Calculated properties

## Zr6ON (space group R32, rhombohedral), (10-10)-oriented surface, outermost layer Zr6ON, subsurface Zr6ON
r²SCAN results
surface formation energy: 2.0 J/m^2

## 2H-NaTaS2, (0001)-oriented surface
r²SCAN results
surface formation energy: 0.8 J/m^2

## LaScIn (space group P4/nmm, tetragonal), (100)-oriented surface, film thickness 9.4 Å
DFT-LDA results
remark: doubtful: it includes the strain energy of another functional's geometry
surface formation energy: 1.1 J/m^2

## AlB2-type zirconium boride, (11-20)-oriented surface
r²SCAN results
surface formation energy: 3.6 J/m^2

## Lu2UO6 (space group Immm, orthorhombic), (110)-oriented surface
r²SCAN results
surface formation energy: 0.8 J/m^2

## SrCu2As2 (space group P4/nmm), (100) surface, 4.2 Å film
HSE12s results
remark: doubtful: it includes the strain energy of another functional's geometry
surface formation energy: 0.8 J/m^2

## AgSn2Sb3 (space group Cc, monoclinic), (100)-oriented surface
r2SCAN+rVV10 results
surface formation energy: 0.6 J/m^2

## β-rhenium(IV) chloride, (010)-oriented surface, outermost layer 2 Cl, subsurface 2 Cl
r2SCAN+rVV10 results
surface formation energy: 0.1 J/m^2

## TiRu5Si4 (space group P4/mmm, tetragonal), (110)-oriented surface, film thickness 6.2 Å
HSE results
remark: doubtful: it includes the strain energy of another functional's geometry
surface formation energy: 2.1 J/m^2

## Zr3CN2 (space group P6_3/mmc, hexagonal), (20-21)-oriented surface
r²SCAN results
surface formation energy: 2.2 J/m^2

## V2C (vanadium hemicarbide) (space group Pnma, orthorhombic), (011)-oriented surface
r²SCAN results
surface formation energy: 3.0 J/m^2

## La6NO5 (space group C2/m, monoclinic), (010)-oriented surface, film thickness 16.3 Å
r2SCAN+rVV10 results
surface formation energy: 1.5 J/m^2

## Ag13Ga5 (space group Pm, monoclinic), (10-2)-oriented surface
r²SCAN results
surface formation energy: 0.9 J/m^2

## AuCu3-type NpPd3, (110)-oriented surface, outermost layer half a layer of Pd, subsurface NpPd
r²SCAN results
surface formation energy: 1.6 J/m^2

## Li3BaCuTe3 (space group Pmm2, orthorhombic), (102)-oriented surface
r2SCAN+rVV10 results
surface formation energy: 0.4 J/m^2

## Sr3Ru2O7 (space group I4/mmm), (101) surface, ending in half a plane of Sr over O, Sr and O
r²SCAN results
surface formation energy: 1.1 J/m^2

## LaNi2GeSb (space group P4/nmm, tetragonal), (100)-oriented surface, non-spin-polarized
r²SCAN results
surface formation energy: 1.2 J/m^2

## Sr3Nb4O12 (space group Im-3), (100) surface
r²SCAN results
surface formation energy: 1.1 J/m^2

## BaSc3O5 (space group Cmcm, orthorhombic), (130)-oriented surface
r²SCAN results
surface formation energy: 0.8 J/m^2

## Y2InGa2 (space group P4/mbm), (211) surface
r²SCAN results
surface formation energy: 1.2 J/m^2

## Ni5Pt2 (space group C2/m), (100) surface, ending in half a plane of Ni over Ni and Ni
r²SCAN results
surface formation energy: 2.4 J/m^2

## V3Mo3Al (space group P-1, triclinic), (001)-oriented surface, film thickness 11.4 Å
GGA-PBEsol results
surface formation energy: 2.7 J/m^2

## Mg3Zr4 (space group P6_3/m, hexagonal), (0001)-oriented surface, film thickness 5.0 Å
HSE results
remark: doubtful: it includes the strain energy of another functional's geometry
surface formation energy: 1.2 J/m^2

## As2TeSe2 (space group C2/m), (100) surface
r²SCAN results
surface formation energy: 0.1 J/m^2

## Fe4CoGa (space group P4/mmm, tetragonal), (101)-oriented surface, film thickness 10.8 Å
r²SCAN results
surface formation energy: 2.2 J/m^2

## Sc5Si3 (space group P63/mcm), (0001) surface, ending in half a plane of Sc over Sc3Si3
r²SCAN results
surface formation energy: 1.4 J/m^2

## Cu3VTe2Se2 (space group Cmm2, orthorhombic), (110)-oriented surface, outermost layer half a layer of Cu, subsurface Te
r²SCAN results
surface formation energy: 0.5 J/m^2

## SrIr2In5 (space group Immm, orthorhombic), (110)-oriented surface
r²SCAN results
surface formation energy: 0.8 J/m^2

## Fe10Si (space group C2/m, monoclinic), (51-1)-oriented surface, outermost layer Fe10Si, subsurface Fe10Si
r²SCAN results
surface formation energy: 2.5 J/m^2

## AcSBr (space group Pnma, orthorhombic), (101)-oriented surface
r2SCAN+rVV10 results
surface formation energy: 0.7 J/m^2

## SrPdSi3 (space group I4mm, tetragonal), (100)-oriented surface, film thickness 10.7 Å
DFT-LDA results
remark: doubtful: it includes the strain energy of another functional's geometry
surface formation energy: 1.1 J/m^2

## Ti2NiB3 (space group Pmmm), (001) surface, no spin
r²SCAN results
surface formation energy: 3.0 J/m^2